First-principles data

Q: What does HSE give for Cr<sub>4</sub>OF<sub>11</sub> [P1]?
A: The size of the largest magnetic moment inside any chromium atomic sphere is 2.43 Bohr magnetons and the size of the largest magnetic moment inside any oxygen atomic sphere is 0.48 Bohr magnetons.

Q: What does r²SCAN+U give for Tl<sub>2</sub>Cu(SO<sub>4</sub>)<sub>2</sub>·6H<sub>2</sub>O [P2<sub>1</sub>/c]?
A: The energy above hull (E<sub>hull</sub>) is 0.0 meV atom⁻¹, the ρ is 3.80 g/cm³ and the SOC-corrected formation energy is -1.228 eV/atom.

Task: estimate the GGA-PBEsol result for SrInClBr<sub>2</sub> [P2<sub>1</sub>/m].
Answer: average high-frequency dielectric constant 4.069 and orientationally averaged refractive index in the long-wavelength limit 2.017

Task: estimate the r²SCAN+SOC result for holes in calcium ferrite-type MgAl2O4 [Pnma].
Answer: Seebeck coefficient at room temperature and a carrier concentration of 1e+18 cm⁻³ 761 μV K⁻¹, Seebeck coefficient at room temperature and a carrier concentration of 1e+19 cm⁻³ 563 μV K⁻¹, Seebeck coefficient at room temperature and a carrier concentration of 1e+20 cm⁻³ 366 μV K⁻¹ and Seebeck coefficient at room temperature and a carrier concentration of 1e+21 cm⁻³ 176 μV K⁻¹